{"formula": "Al2Au2Nd", "sg": "P4/nmm", "xc": "r²SCAN", "volume [A^3/atom]": 20.2}
{"formula": "Sr2AlGe3", "sg": "Fmmm", "xc": "r²SCAN", "⟨q_Bader⟩(Sr) [e]": 1.36, "⟨q_Bader⟩(Al) [e]": 1.07, "⟨q_Bader⟩(Ge) [e]": -1.26}
{"formula": "ZrCu2TeSeS", "sg": "C2/m", "xc": "r²SCAN shifted to the HSE06 gap", "long-wavelength index of refraction": 3.29, "high-frequency dielectric constant": 10.8, "real refractive index (589 nm)": 4.08, "Δn (long-wavelength limit)": 0.192, "birefringence value (Δn) at λ = 589 nm": 0.914, "direct optical absorption onset E_onset at 1 μm⁻¹ [eV]": 1.06}
{"formula": "PdTe(0001)/Rh(111) junction", "xc": "r²SCAN+rVV10", "shortest nearest-neighbour distance across the interface [Å]": 2.51}
{"formula": "Pt3Ba", "sg": "R-3m", "case": "ε_[11-20] = -1.5%, uniaxial", "xc": "r²SCAN", "N(E) within ~0.2 eV of EF [states/eV per atom]": 0.524, "Fermi-surface average of vF [10⁵ m/s]": 6.003, "ΔE vs. the undeformed cell [meV/atom]": 3.856, "uniaxial stress (tension positive) [GPa]": -3.403}
{"formula": "IrMgF6", "sg": "R-3", "xc": "r²SCAN", "elastic tensor component C11 [GPa]": 59.7, "elastic tensor component C12 [GPa]": -2.7, "elastic tensor component C13 [GPa]": 30.4, "elastic tensor component C33 [GPa]": 89.0, "elastic tensor component C44 [GPa]": 48.0, "elastic tensor component C14 [GPa]": -22.4}
{"formula": "ZnLiNa2Br5", "sg": "Cmc21", "xc": "r²SCAN+rVV10", "hole mass along the a-axis [m0]": 0.73, "effective hole mass parallel to b [m0]": 29}
{"formula": "AgBSe2", "sg": "C2/c", "case": "valence-band holes", "xc": "HSE06 + SOC", "Seebeck coefficient at room temperature and a carrier concentration of 1e+18 cm⁻³ [μV K⁻¹]": 520, "Seebeck coefficient at room temperature and a carrier concentration of 1e+19 cm⁻³ [μV K⁻¹]": 325, "Seebeck coefficient at room temperature and a carrier concentration of 1e+20 cm⁻³ [μV K⁻¹]": 150, "Seebeck coefficient at room temperature and a carrier concentration of 1e+21 cm⁻³ [μV K⁻¹]": 34}
{"formula": "film of ferroelectric orthorhombic ZrO2(100) on BaGeF6(10-10)", "xc": "r²SCAN+rVV10 with HSE06 band edges", "VBM of ZrO2 relative to BaGeF6 [eV]": 3.40, "CBM of ZrO2 relative to BaGeF6 [eV]": 0.34}
{"formula": "Ca4OF6", "sg": "P42/nmc", "xc": "r²SCAN", "E_f [eV per atom]": -4.03}
{"formula": "Fe2Co4SiGe3", "sg": "Pmm2", "xc": "PBEsol", "mean nearest-neighbour (NN) distance of silicon for a coordination number of 6 [Å]": 2.336}
{"formula": "pyrochlore Hf2Ce2O7", "xc": "r²SCAN+U", "net magnetic moment μ [μ_B/atom]": 0.18}
{"formula": "Cr2CdSeS3", "sg": "Imm2", "xc": "r²SCAN", "hole mass along the a-axis [m0]": 2.7, "effective hole mass parallel to b [m0]": 3.1, "mh* along c [m0]": 4.5}
{"formula": "BiAgMg", "sg": "F-43m", "case": "(110)-oriented surface, film thickness 11.7 Å", "xc": "LDA", "electron work function [eV]": 4.33}
{"formula": "CdAgLaSb2", "sg": "P3m1", "case": "at 4 gigapascals", "xc": "PBEsol", "lowest zone-center optical phonon frequency (negative if imaginary) [cm-1]": 47.64}
{"formula": "Au6PtCoMn", "sg": "Cm", "xc": "PBEsol+DMFT", "largest persistent d-electron local moment in the paramagnet [μ_B]": 4.033, "maximum short-time (τ = 0) d-shell moment [μ_B]": 4.114}
{"formula": "Ni2EuAs2", "sg": "I4/mmm", "xc": "r²SCAN", "reflectance (λ = 450 nm) [%]": 30, "reflectance (λ = 550 nm) [%]": 53, "reflectance (λ = 633 nm) [%]": 54, "reflectance (λ = 650 nm) [%]": 54}
{"formula": "IrMgBaO6", "sg": "P312", "xc": "r²SCAN", "avg. spin mag. moment per Ir (own + induced) [μ_B]": 1}
{"formula": "PtY6P2S3", "sg": "C2/m", "xc": "r²SCAN", "DOS at the Fermi level [per eV per atom]": 0.47}
{"formula": "Zn3Mg3S2Se2Te2", "sg": "C2", "xc": "optB88-vdW", "me* [m0]": 0.15}
{"formula": "Sb2S3", "sg": "C2/m", "case": "F-for-S substitution, 4i site at (0.43, 0, 0.66)", "xc": "DD-RSH-CAM", "(1−/1+) transition level above the valence band [eV]": 1.56, "(1−/1+) transition level below the conduction band [eV]": 0.19}
{"formula": "GaNaSiO4", "sg": "P63", "case": "(11-20)-oriented surface", "xc": "r²SCAN", "remark": "perhaps lowered by a distortion", "γ_surf [J m-2]": 1.23}
{"formula": "PtPoBr2", "sg": "P21/m", "xc": "r²SCAN+rVV10", "average QTAIM atomic volume of Pt [Å^3]": 21.5, "average QTAIM atomic volume of Po [Å^3]": 24.6, "average QTAIM atomic volume of Br [Å^3]": 30.6}
{"formula": "Cs2Pd(N3)4", "sg": "P21/c", "case": "N vacancy, site 4e at 0.16 0.68 0.63", "xc": "HSE06", "(0/1+) donor level above the valence band [eV]": 1.64, "(0/1+) donor level below the conduction band [eV]": 1.36}
{"formula": "Al4CuSc", "sg": "Cmcm", "xc": "r²SCAN", "reflectance (λ = 450 nm) [%]": 65, "reflectance (λ = 550 nm) [%]": 63, "reflectance (λ = 633 nm) [%]": 61, "reflectance (λ = 650 nm) [%]": 61}
{"formula": "a-C:H (22 at.% H, 1.914 g/cm3)", "xc": "r²SCAN+rVV10", "remark": "a learned potential made the glass", "Cahill-Pohl minimum thermal conductivity at room temperature [W/(m K)]": 1.8, "glass-limit thermal conductivity from Cahill's formula for T ≫ ΘD [W/(m K)]": 3.1, "longitudinal elastic wave speed [km/s]": 10.6, "transverse sound speed cT [km/s]": 6.10}
{"formula": "Sn5Mg7", "sg": "C2/m", "case": "Mössbauer hyperfine parameters of 119Sn", "xc": "r²SCAN", "mean isomer shift δ with respect to CaSnO3 or SnO2 [mm/s]": 2.11}
{"formula": "TiGe2 in contact with InGaP2(001)", "xc": "r²SCAN with HSE06 band edges", "remark": "this method failed a lab check: a barrier's change between two contacts on one III–V crystal; this method failed a lab check: a barrier's change between two nitrides or other such compounds on Si or Ge", "electron barrier height [eV]": 0.728, "hole barrier height [eV]": 1.01}
{"formula": "CeO2(111)/Li2O(111) junction", "xc": "r²SCAN+rVV10", "interface separation energy [J m-2]": 0.436, "shortest nearest-neighbour distance across the interface [Å]": 2.15, "interfacial dipole shift [eV]": 0.654}
{"formula": "Sc2Ni2Ga", "sg": "Immm", "xc": "r²SCAN", "lowest zone-center optical phonon frequency (negative if imaginary) [cm-1]": 114.4}
{"formula": "InBa2SbSe5", "sg": "Cmc21", "case": "Mg-for-In substitution", "xc": "r²SCAN+rVV10 with HSE06 band edges", "remark": "By its imaginary polar vibration the perfect crystal would distort at 0 K, and these numbers are for the undistorted form", "(1−/0) acceptor level above the valence band [eV]": 0.01, "(1−/0) acceptor level below the conduction band [eV]": 1.47}
{"formula": "fluor-buergerite (NaFe3Al6Si6O30B3F)", "xc": "r²SCAN+U", "G-modulus [GPa]": 84.2, "tensile modulus [GPa]": 208, "Poisson's ratio (μ)": 0.24, "density [g/cm3]": 3.34, "inverse volume compressibility [GPa]": 122, "universal anisotropy index A^U": 0.57, "measured": "density = 3.31 g/cm³ (buergerite)"}